Computed values

| Crystal | Symmetry | Functional | Remark | Result |
|---|---|---|---|---|
| rock-salt TiC | Fm-3m | r2SCAN | - | conventional cell volume 81.25 Å³; number of formula units Z 4 |
| SnSe<sub>3</sub> | P2<sub>1</sub>/m | optB86b-vdW | - | conventional cell volume 220.2 Å³; number of atoms in the cell 8 |
| La<sub>5</sub>Au<sub>2</sub>Bi<sub>3</sub>Sb<sub>2</sub> | P-3m1 | r2SCAN+D4 | - | conventional cell volume (12 atoms) 377.9 Å³; volume per atom 31.49 Å³ |
| YGa<sub>2</sub> | P6/mmm | PBE | - | conventional cell volume (Z = 1) 63.36 Å³ |
| Ag3AlGa2S6 | P31m | TPSS | doubtful: this method may have relaxed the cell to another structure than the given one | conventional cell volume 227.6 Å³; number of atoms in the cell 12 |
| TiO<sub>3</sub> | P6<sub>3</sub>/mmc | LDA+U | - | conventional cell volume (Z = 2) 111.7 Å³ |
| NiIr<sub>3</sub>O<sub>6</sub> | P2/m | r2SCAN | - | conventional cell volume (10 atoms) 109.7 Å³ |
| ZrSSe | P-3m1 | GFN1-xTB (tight binding) | doubtful: it relaxed to a cell whose proportions differ from the given one's by over 8% | conventional cell volume (6 atoms) 137.7 Å³ |